| formula | space group | theory | result | experiment |
|---|---|---|---|---|
| AuIn3Sn2S8 | R3m | DFT (r2SCAN) | energy above hull 85 meV/atom; cohesive energy 3.43 eV/atom; states at Fermi level 0.06 per eV per atom; unenhanced Sommerfeld coefficient 2.0 mJ/(mol K²); density 5.20 g/cm³; formation energy with spin-orbit coupling -0.513 eV/atom | - |
| Ra2Ag5AmS6 | C2/m | DFT (r2SCAN) | energy above hull 0.0 meV/atom; cohesive energy 3.79 eV/atom; states at Fermi level 0.15 per eV per atom; unenhanced Sommerfeld coefficient 4.8 mJ/(mol K²); density 6.98 g/cm³; formation energy with spin-orbit coupling -1.137 eV/atom | - |
| Ca5Au4Ge | P4/mmm | DFT (r2SCAN) | energy above hull 58 meV/atom; cohesive energy 3.57 eV/atom; states at Fermi level 0.56 per eV per atom; unenhanced Sommerfeld coefficient 13.2 mJ/(mol K²); density 7.49 g/cm³; formation energy with spin-orbit coupling -0.776 eV/atom | - |
| Sc2Ru3Si | P63/mmc | DFT (r2SCAN) | energy above hull 69 meV/atom; cohesive energy 5.89 eV/atom; states at Fermi level 0.65 per eV per atom; unenhanced Sommerfeld coefficient 9.24 mJ/(mol K²); density 7.36 g/cm³ | - |
| Y3AgIn2 | P4/mmm | DFT (r2SCAN) | energy above hull 18 meV/atom; cohesive energy 3.86 eV/atom; states at Fermi level 0.59 per eV per atom; unenhanced Sommerfeld coefficient 8.34 mJ/(mol K²); density 6.51 g/cm³ | - |
| Ti4Pd | I4/mmm | DFT (r2SCAN) | energy above hull 39 meV/atom; cohesive energy 4.80 eV/atom; states at Fermi level 0.87 per eV per atom; unenhanced Sommerfeld coefficient 10.25 mJ/(mol K²); density 5.98 g/cm³ | - |
| TlRuOsO6 | Ima2 | DFT (r2SCAN) | energy above hull 43 meV/atom; cohesive energy 4.78 eV/atom; states at Fermi level 0.27 per eV per atom; unenhanced Sommerfeld coefficient 5.67 mJ/(mol K²); density 7.63 g/cm³; formation energy with spin-orbit coupling -1.041 eV/atom | - |
| RhIr3 | I4/mmm | DFT (r2SCAN) | energy above hull 2 meV/atom; cohesive energy 6.72 eV/atom; states at Fermi level 0.92 per eV per atom; unenhanced Sommerfeld coefficient 8.68 mJ/(mol K²); density 20.06 g/cm³; formation energy with spin-orbit coupling -0.030 eV/atom | - |
| Na2MgIn | F-43m | DFT (r2SCAN) | energy above hull 12 meV/atom; cohesive energy 1.69 eV/atom; states at Fermi level 0.40 per eV per atom; unenhanced Sommerfeld coefficient 3.76 mJ/(mol K²); density 3.03 g/cm³ | - |
| MgZr6Zn5 | Immm | DFT (r2SCAN) | energy above hull 28 meV/atom; cohesive energy 3.85 eV/atom; states at Fermi level 0.22 per eV per atom; unenhanced Sommerfeld coefficient 6.1 mJ/(mol K²); density 6.60 g/cm³ | - |
| ScCo6Al5 | Cmmm | DFT (r2SCAN) | energy above hull 21 meV/atom; cohesive energy 4.67 eV/atom; states at Fermi level 0.20 per eV per atom; unenhanced Sommerfeld coefficient 5.5 mJ/(mol K²); density 6.15 g/cm³ | - |
| Th2Fe2Si2C | C2/m | DFT (r2SCAN) | energy above hull 0.0 meV/atom; cohesive energy 5.99 eV/atom; states at Fermi level 0.54 per eV per atom; unenhanced Sommerfeld coefficient 8.82 mJ/(mol K²); density 8.85 g/cm³; formation energy with spin-orbit coupling -0.545 eV/atom | - |
| PaCr2B6 | Immm | DFT (r2SCAN) | energy above hull 0.0 meV/atom; cohesive energy 6.22 eV/atom; states at Fermi level 0.44 per eV per atom; unenhanced Sommerfeld coefficient 9.27 mJ/(mol K²); density 8.15 g/cm³; formation energy with spin-orbit coupling -0.608 eV/atom | - |
| La2Ir2In3 | C2/m | DFT (r2SCAN) | energy above hull 52 meV/atom; cohesive energy 4.87 eV/atom; states at Fermi level 0.55 per eV per atom; unenhanced Sommerfeld coefficient 9.10 mJ/(mol K²); density 10.16 g/cm³; formation energy with spin-orbit coupling -0.673 eV/atom | - |
| Rb2PaTe3O12 | R-3m | DFT (r2SCAN) | energy above hull 0.0 meV/atom; cohesive energy 4.52 eV/atom; states at Fermi level 0.08 per eV per atom; unenhanced Sommerfeld coefficient 3.4 mJ/(mol K²); density 5.45 g/cm³; formation energy with spin-orbit coupling -1.801 eV/atom | - |
| LaMnNiP2 | I-4m2 | DFT (r2SCAN) | energy above hull 72 meV/atom; cohesive energy 4.76 eV/atom; states at Fermi level 0.33 per eV per atom; unenhanced Sommerfeld coefficient 3.90 mJ/(mol K²); density 6.07 g/cm³ | - |
| Ti6IrSn2 | P-62m | DFT (r2SCAN) | energy above hull 37 meV/atom; cohesive energy 5.12 eV/atom; states at Fermi level 0.48 per eV per atom; unenhanced Sommerfeld coefficient 10.26 mJ/(mol K²); density 7.29 g/cm³; formation energy with spin-orbit coupling -0.480 eV/atom | - |
| Sc4SiCSb | Cmcm | DFT (r2SCAN) | energy above hull 27 meV/atom; cohesive energy 5.29 eV/atom; states at Fermi level 0.69 per eV per atom; unenhanced Sommerfeld coefficient 11.34 mJ/(mol K²); density 4.08 g/cm³; formation energy with spin-orbit coupling -0.873 eV/atom | - |
| YbTi(PO4)2 | C2/m | r²SCAN+U | energy above hull 14 meV/atom; states at Fermi level 0.34 per eV per atom; unenhanced Sommerfeld coefficient 9.6 mJ/(mol K²); density 4.71 g/cm³ | - |
| Pd2AuAl2 | P4/mbm | DFT (r2SCAN) | energy above hull 56 meV/atom; cohesive energy 4.45 eV/atom; states at Fermi level 0.29 per eV per atom; unenhanced Sommerfeld coefficient 3.45 mJ/(mol K²); density 10.16 g/cm³; formation energy with spin-orbit coupling -0.687 eV/atom | - |
| RhAu2Sn4 | C2/m | DFT (r2SCAN) | energy above hull 13 meV/atom; cohesive energy 3.85 eV/atom; states at Fermi level 0.36 per eV per atom; unenhanced Sommerfeld coefficient 5.88 mJ/(mol K²); density 10.22 g/cm³; formation energy with spin-orbit coupling -0.243 eV/atom | - |
| cubic sodium tungsten bronze (NaWO3) | - | DFT (r2SCAN) | energy above hull 4 meV/atom; cohesive energy 5.80 eV/atom; states at Fermi level 0.19 per eV per atom; unenhanced Sommerfeld coefficient 2.25 mJ/(mol K²); density 7.27 g/cm³; formation energy with spin-orbit coupling -2.283 eV/atom | - |
| Ba3Pd2As2 | Immm | r²SCAN+rVV10 | energy above hull 43 meV/atom; cohesive energy 4.14 eV/atom; states at Fermi level 0.33 per eV per atom; unenhanced Sommerfeld coefficient 5.39 mJ/(mol K²); density 6.35 g/cm³ | - |
| Y2AsTe | P63/mmc | r²SCAN+rVV10 | energy above hull 0.0 meV/atom; cohesive energy 5.35 eV/atom; states at Fermi level 0.44 per eV per atom; unenhanced Sommerfeld coefficient 4.20 mJ/(mol K²); density 5.91 g/cm³; formation energy with spin-orbit coupling -1.783 eV/atom | - |
| hcp Ag | - | DFT (r2SCAN) | energy above hull 4 meV/atom; cohesive energy 2.87 eV/atom; states at Fermi level 0.27 per eV per atom; unenhanced Sommerfeld coefficient 0.63 mJ/(mol K²); density 10.34 g/cm³ | Ag (Fm-3m): cohesive energy = 68.3 kcal/mol, density = 10.5 g/cm³ (bulk); Ag (fcc, Fm-3m): Sommerfeld coefficient = 0.64 mJ/(mol K²) |
| Au2Zn2Al | Cmc21 | DFT (r2SCAN) | energy above hull 46 meV/atom; cohesive energy 2.94 eV/atom; states at Fermi level 0.20 per eV per atom; unenhanced Sommerfeld coefficient 2.30 mJ/(mol K²); density 11.2 g/cm³; formation energy with spin-orbit coupling -0.285 eV/atom | - |
| ZrPdSi3 | P2/m | DFT (r2SCAN) | energy above hull 98 meV/atom; cohesive energy 5.29 eV/atom; states at Fermi level 0.22 per eV per atom; unenhanced Sommerfeld coefficient 2.65 mJ/(mol K²); density 5.67 g/cm³ | - |
| VIrGa | P-62m | DFT (r2SCAN) | energy above hull 2 meV/atom; cohesive energy 5.42 eV/atom; states at Fermi level 0.32 per eV per atom; unenhanced Sommerfeld coefficient 2.22 mJ/(mol K²); density 12.31 g/cm³; formation energy with spin-orbit coupling -0.533 eV/atom | - |
| Ca2Ni4InAs3 | P-4m2 | DFT (r2SCAN) | energy above hull 71 meV/atom; cohesive energy 4.00 eV/atom; states at Fermi level 0.61 per eV per atom; unenhanced Sommerfeld coefficient 14.4 mJ/(mol K²); density 6.47 g/cm³ | - |
| RhIrO4 | Cmmm | DFT (r2SCAN) | energy above hull 0.0 meV/atom; cohesive energy 4.97 eV/atom; states at Fermi level 0.45 per eV per atom; unenhanced Sommerfeld coefficient 6.36 mJ/(mol K²); density 9.46 g/cm³; formation energy with spin-orbit coupling -1.001 eV/atom | - |
| Co3Bi2Se2 | C2/m | r²SCAN+rVV10 | energy above hull 133 meV/atom; cohesive energy 3.71 eV/atom; states at Fermi level 0.43 per eV per atom; unenhanced Sommerfeld coefficient 7.21 mJ/(mol K²); density 8.95 g/cm³; formation energy with spin-orbit coupling -0.043 eV/atom | - |
| full-Heusler LuPd2Sn | - | DFT (r2SCAN) | energy above hull 0.0 meV/atom; cohesive energy 4.84 eV/atom; states at Fermi level 0.40 per eV per atom; unenhanced Sommerfeld coefficient 3.76 mJ/(mol K²); density 11.36 g/cm³; formation energy with spin-orbit coupling -0.887 eV/atom | - |